| compound | space group | functional | remark | result |
|---|---|---|---|---|
| Ca2YNbO6 | P21/c | DFT-HSE06 | - | volume of the conventional unit cell 260.2 Å³; number of atoms in the cell 20 |
| MoZnAl2 | I-4m2 | DFT-r2SCAN | - | volume of the conventional unit cell (8 atoms) 115.8 Å³; volume per atom 14.48 Å³ |
| AlInTe$_{3}$ | Cc, no. 9 | r²SCAN+D3(BJ)-ATM | - | volume of the conventional unit cell (20 atoms) 683.1 Å³ |
| ReMo$_{7}$V$_{4}$N$_{16}$ | Pmm2, no. 25 | DFT-PBEsol | - | volume of the conventional unit cell (Z = 1) 277.5 Å³; volume per atom 9.910 Å³ |
| WTa$_{2}$CN$_{2}$ | P3m1, no. 156 | DFT-PBEsol | - | volume of the conventional unit cell 63.31 Å³; number of formula units Z 1 |
| MoV$_{3}$Lu$_{4}$O$_{14}$ | R-3m, no. 166 | r²SCAN+U | - | volume of the conventional unit cell (hexagonal axes, 66 atoms) 745.8 Å³ |
| AgSc$_{5}$Se$_{8}$ | F-43m, no. 216 | DFT-PBEsol | - | volume of the conventional unit cell (56 atoms) 1374 Å³ |
| In5AlP4Bi2 | P3m1 | r²SCAN+SOC | - | volume of the conventional unit cell (12 atoms) 343.3 Å³; volume per atom 28.61 Å³ |
| Ta2TiN3 | P63/mmc | DFT-PBEsol | - | volume of the conventional unit cell 123.5 Å³; number of formula units Z 2 |
| Cs2LiI3 | Cmcm | r²SCAN+rVV10 | - | volume of the conventional unit cell 1044 Å³; number of atoms in the cell 24; volume per atom 43.50 Å³ |
| NbTaHf | Imma, no. 74 | r²SCAN+SOC | - | volume of the conventional unit cell (Z = 4) 237.5 Å³ |
| Cu$_{2}$AgPt | P4/mmm, no. 123 | EAM (force field) | doubtful: it relaxed to a cell whose proportions differ from the given one's by over 8% | volume of the conventional unit cell 54.65 Å³; number of atoms in the cell 4 |
| NbTiSc$_{2}$Ge$_{2}$ | P-4m2, no. 115 | PET-OMAD-S (machine-learned potential) | - | volume of the conventional unit cell 109.5 Å³; number of formula units Z 1; volume per atom 18.24 Å³ |
| CrInTe4 | P2/m | MACE-MPA-0 (machine-learned potential) | - | volume of the conventional unit cell 178.8 Å³; number of formula units Z 1 |
| In$_{6}$Co$_{4}$Ca | I-42m, no. 121 | SevenNet-l3i5 (machine-learned potential) | - | volume of the conventional unit cell (22 atoms) 439.7 Å³ |
| GaPaO4 | P2/c | DFT-r2SCAN | - | volume of the conventional unit cell (12 atoms) 140.6 Å³; volume per atom 11.72 Å³ |
| Tl$_{2}$PtPd | Cmcm, no. 63 | DFT-r2SCAN | - | volume of the conventional unit cell 321.4 Å³; number of formula units Z 4 |
| AlSi$_{2}$NbO$_{8}$ | I-4m2, no. 119 | DFT-PBE | - | volume of the conventional unit cell 238.1 Å³; number of formula units Z 2 |
| NaFr$_{3}$Br$_{4}$ | Cmmm, no. 65 | r²SCAN+rVV10 | - | volume of the conventional unit cell (16 atoms) 704.0 Å³ |
| BeZn3SeTe3 | Amm2 | r²SCAN+D4 | - | volume of the conventional unit cell (Z = 2) 403.8 Å³ |
| AlB2-type chromium diboride | - | LAK | - | volume of the conventional unit cell 24.19 Å³; number of formula units Z 1 |
| smithsonite (zinc(II) carbonate) | R-3c, no. 167 | DFT-r2SCAN | - | volume of the conventional unit cell (hexagonal axes) 280.5 Å³; number of atoms in the cell 30; volume per atom 9.350 Å³ |
| Sr2HfRuO6 | I4/m | MACE-MPA-0 (machine-learned potential) | - | volume of the conventional unit cell 265.4 Å³; number of formula units Z 2 |
| Bi$_{2}$InSr | C2/m, no. 12 | DFT-PBEsol | - | volume of the conventional unit cell 239.5 Å³; number of atoms in the cell 8 |
| OsRuSi$_{2}$ | Fm-3m, no. 225 | DFT-r2SCAN | - | volume of the conventional unit cell (Z = 4) 200.2 Å³; volume per atom 12.51 Å³ |
| KPrSnSe3 | P3m1 | r²SCAN+rVV10 | - | volume of the conventional unit cell (Z = 1) 180.7 Å³ |
| WGeSi | Pm, no. 6 | DFT-PBE | - | volume of the conventional unit cell 174.7 Å³; number of atoms in the cell 12 |
| Sr$_{2}$Ge$_{4}$Sb$_{3}$As | Cm, no. 8 | PET-OMAD-S (machine-learned potential) | - | volume of the conventional unit cell 528.5 Å³; number of formula units Z 2; volume per atom 26.43 Å³ |
| Ga$_{3}$Mo | C2/m, no. 12 | DFT-r2SCAN | - | volume of the conventional unit cell (32 atoms) 484.5 Å³ |
| GaK$_{2}$AsI$_{6}$ | R3, no. 146 | r²SCAN+rVV10 | - | volume of the conventional unit cell (hexagonal axes) 1167 Å³; number of formula units Z 3 |
| Au2(SO4)3 | P-42c | r²SCAN+rVV10 | - | volume of the conventional unit cell (Z = 2) 685.1 Å³ |
| zinc-blende gallium mononitride | - | DFT (LDA) | - | volume of the conventional unit cell 92.04 Å³; number of formula units Z 4 |